DFT results

Q: What does AMSET without the carriers' screening of phonons (r²SCAN's bands fitted to HSE06's, with spin-orbit coupling) give for orthorhombic SbSe [Cmce, #64] (temperature: 600, bands: hse06, carriers: electrons, doping: 19)?
A: The fraction of electron scattering due to polar phonons in the pure crystal at 600 K is 93 %, the electron POP scattering rate at 600 K (undoped crystal) is 126.9 per ps, the electrical conductivity at an electron concentration of 10¹⁹ cm⁻³ and 600 K (AMSET) is 68 S/cm and the Seebeck coefficient calculated with AMSET at 600 K and an electron concentration of 10¹⁹ cm⁻³ is -319 μV K⁻¹.

Task: estimate the AMSET without the carriers' screening of phonons (r²SCAN's bands fitted to HSE06's, with spin-orbit coupling) result for monoclinic Br5Ca4P [C2/m, #12].
Answer: fraction of electron scattering due to polar phonons in the pure crystal at 600 K 97 %, ratio of the maximum n-type power factor along the best axis to the worst-axis power factor at the same carrier concentration (AMSET, 600 K) 3.1, peak n-type thermoelectric power factor S²σ at 600 K along the most favorable axis, from AMSET 6.6 μW/(cm K²), electrical conductivity at an electron concentration of 10¹⁹ cm⁻³ and 600 K (AMSET) 9 S/cm and μe (n = 10¹⁹ cm⁻³, 600 K, AMSET) 5 cm2/V·s